DFT results

compound  symmetry  functional  result
cesium sodium copper arsenide (Cs3Na2CuAs2)  P6_3/mmc  r2SCAN+rVV10  hole effective mass mh* in the (001) plane 4.8 m_e; c-axis hole mass mh,c 1.0 m_e
thallium copper hafnium selenide (Tl2Cu2Hf3Se8)  C2/m  r2SCAN+rVV10  b-axis hole mass mh,b 0.23 m_e; hole eff. mass (6° from ab-plane normal) 0.70 m_e
Sr3Lu(BO3)3  R-3  r²SCAN  hole effective mass mh* in the (001) plane 10 m_e; c-axis hole mass mh,c 6.2 m_e
magnesium gallium bromide (MgGa2Br8)  C2/m  r2SCAN+rVV10  b-axis hole mass mh,b 1.1 m_e; hole effective mass along a direction 21° from [101] 5.1 m_e; hole effective mass along a direction 18° from [10−1] 7.8 m_e
NaAgRe2O8  C2/m  r2SCAN+rVV10  hole effective mass along the a axis 2.8 m_e; b-axis hole mass mh,b 5.7 m_e; hole effective mass perpendicular to the ab plane 49 m_e
potassium titanium bromide (K3Ti2Br9)  P2_1  r2SCAN+U+rVV10  hole effective mass at 2° from the c axis 6.2 m_e; hole effective mass at 2° from the normal to the bc plane 44 m_e
K2Li4AsP  Pmm2  r²SCAN  hole effective mass along the a axis 0.26 m_e; b-axis hole mass mh,b 1.0 m_e; c-axis hole mass mh,c 24 m_e
YMo2SbO9  C2/c  r²SCAN  effective hole mass along a direction 17° from the a axis 7.2 m_e; hole eff. mass (17° from ab-plane normal) 19 m_e
PHF4 (tetrafluorophosphorane)  P2_1/c  r2SCAN+rVV10  effective hole mass along a direction 9° from the a axis 1.9 m_e; b-axis hole mass mh,b 2.6 m_e; hole eff. mass (9° from ab-plane normal) 23 m_e
alpha-La2W2O9  -  r²SCAN  hole effective mass at 15° from the c axis 1.8 m_e; hole effective mass at 15° from the normal to the bc plane 4.5 m_e; hole effective mass at 3° from the normal to the ac plane 26 m_e
V3O5F3  Cc  r2SCAN+U  hole effective mass at 15° from the normal to the bc plane 1.9 m_e; hole effective mass at 15° from the c axis 16 m_e
AcH2Br  P-3m1  r2SCAN+rVV10  hole effective mass mh* in the (001) plane 0.47 m_e
sodium lanthanum chloride (NaLaCl4)  C2/c  r2SCAN+rVV10  b-axis hole mass mh,b 1.2 m_e; hole effective mass at 7° from the normal to the bc plane 4.0 m_e; hole effective mass at 7° from the c axis 6.9 m_e
LaBO3  R3m  r²SCAN  hole effective mass mh* in the (001) plane 1.0 m_e; c-axis hole mass mh,c 4.0 m_e
Ba6P3Br2Cl  P-3m1  r2SCAN+rVV10  hole effective mass mh* in the (001) plane 3.3 m_e; c-axis hole mass mh,c 15 m_e
FeSnF4  P-1  r2SCAN+U  hole effective mass along a direction 4° from [1−10] 18 m_e